First-principles data

* Cs2CdSe2 (Ibam), neutral Se vacancy: HSE change of the net moment by a vacancy 0.00 μB
* LaCrF6 (Fm-3m): PBEsol+U volume 18.8 Å³/atom
* BaSrGa<sub>4</sub>O<sub>8</sub> (P-31m, #162): r²SCAN mean Bader charge (Ba) 1.62 e, mean Bader charge (Sr) 1.68 e, mean Bader charge (Ga) 1.91 e, mean Bader charge (O) -1.37 e
* AcBi<sub>3</sub>S<sub>6</sub> (P2<sub>1</sub>/m, #11), S monovacancy (VS), site multiplicity 2, Wyckoff letter e, coordinates 0.1 0.25 0.93: r²SCAN+rVV10 with HSE06 band edges (remark: further charges may be stable) zero phonon line (electron capture at charge +1) 1.04 eV, relaxation energy (electron capture at charge +1) 0.49 eV, mean phonon energy (electron capture at charge +1) 17 meV, lower bound on the Huang Rhys factor (electron capture at charge +1) 28.3, classical barrier to nonradiative capture (electron capture at charge +1) 0.16 eV, emission peak if radiative (electron capture at charge +1) 0.55 eV
* BaTi2F10 (C2/c), F vacancy, site 8f at 0.08 0.36 0.55: HSE (remark: further charges may be stable) transition level above valence band (+1/0) 5.22 eV, transition level below conduction band (+1/0) 0.98 eV
* amorphous Si0.7Al0.3O1.13N0.48 on GaN: r²SCAN (remark: a learned potential made the glass) insulator density 2.462 g/cm³, insulator's optical permittivity 2.621
* K<sub>2</sub>Ag<sub>2</sub>TiS<sub>4</sub> (C222, #21): PET-MAD-S 1.6 (machine-learned potential) lowest optical phonon at the zone centre (negative if imaginary) 26.10 cm⁻¹
* MgNiSi (I4/mmm, #139): r²SCAN states at the Fermi level per eV per atom of its element (Ni 3d) 0.68, states at the Fermi level per eV per atom of its element (Si 3p) 0.61